Computed values

crystal & space group & system & theory & remark & result & expt. \\
\hline
Fr2IrF6 & I4/mmm & - & r2SCAN meta-GGA & - & volume per atom 22 Å^3/atom & - \\
Rh$_{2}$ZnIn & Fm$\bar{3}$m & - & r2SCAN meta-GGA & - & number of electrons in occupied 5p states per In atom 2.3; occupied In 5p band center relative to the Fermi level -3.69 eV & - \\
LiZrPd & P4/nmm & - & r2SCAN meta-GGA & - & number of interstitial electrons per formula unit 0.09 & - \\
ferroelectric LiNbO3 & R3c & - & r²SCAN+rVV10 & - & modulus of rigidity (G) 70 GPa; E-modulus 177 GPa & shear modulus = 68 GPa, Young's modulus = 170 GPa \\
tetragonal DyPt2Si2 & I4/mmm & - & r2SCAN meta-GGA & 4f levels left out & calculated VBM–CBM gap 0.0 eV & - \\
CaYPd$_{4}$In$_{2}$ & P$\bar{6}$m2 & - & DFT (PBEsol) & without LO-TO splitting & maximum zone-center phonon frequency (no LO-TO splitting) 210 cm^-1 & - \\
TlPdBr$_{3}$ & C2/c & - & r²SCAN+rVV10 & - & energy above the convex hull 27 meV per atom; cohesive energy of the solid 2.85 eV per atom; density 6.10 g cm⁻³; formation energy with SOC -0.563 eV per atom & - \\
BaSrCuGe2Si & Fmmm & - & r2SCAN meta-GGA & - & average QTAIM atomic volume of Ba 27.1 Å^3; average QTAIM atomic volume of Sr 20.5 Å^3; average QTAIM atomic volume of Cu 20.8 Å^3; average QTAIM atomic volume of Ge 27.4 Å^3; average QTAIM atomic volume of Si 26.1 Å^3 & - \\
Hg6S5Te & R3 & - & PET-OMat-S (machine-learned potential) & - & volume per atom 29 Å^3/atom & - \\
Ca$_{3}$CeNp$_{2}$N$_{6}$ & C2/m & - & r2SCAN meta-GGA & - & density-of-states mass of conduction electrons 7.0 m_e; effective density of states in the conduction band at 300 K 4.6e+20 cm⁻³; energy separation to the next conduction band of the same spin 0.10 eV; hole effective mass 4.1 m_e; m$_{h}$* (DOS) 6.7 m_e; VB effective density of states at 300 K 4.4e+20 cm⁻³ & - \\
Hf2NiPdSn2 & Pm & - & r²SCAN shifted to the HSE06 gap & - & long-wavelength index of refraction 4.29; ε$_{inf}$ 18.4; refractive index at a wavelength of 589 nm 4.59; optical anisotropy Δn in the long-wavelength limit 0.029; 589 nm birefringence 0.051; photon energy hν at the 1 per micron onset of direct absorption 1.25 eV & - \\
ZrAuGe & Pnma & - & r2SCAN meta-GGA & - & shortest Au–Ge distance 2.56 angstrom; shortest Zr–Ge distance 2.87 angstrom & - \\
Hf2Ti2In2AlGa & Pmm2 & 1 + 1 superlattice & PET-OMat-S (machine-learned potential) & - & enthalpy of formation -0.3 eV per atom & - \\
ScZr$_{2}$Rh$_{2}$ & Cmcm & - & r2SCAN meta-GGA & - & Fermi-level density of states 0.57 per eV per atom & - \\
K2P2S6 & Immm & (110) surface & r²SCAN+rVV10 & - & E$_{surf}$ 0.2 J/m^2 & - \\
SrAu$_{2}$SnSe$_{4}$ & I222 & - & r²SCAN+rVV10 & - & density-of-states mass of conduction electrons 0.43 m_e; effective density of states in the conduction band at 300 K 7e+18 cm⁻³; spacing of the two lowest CBs 1.18 eV; hole effective mass 0.58 m_e; m$_{h}$* (DOS) 0.78 m_e; VB effective density of states at 300 K 1.7e+19 cm⁻³ & - \\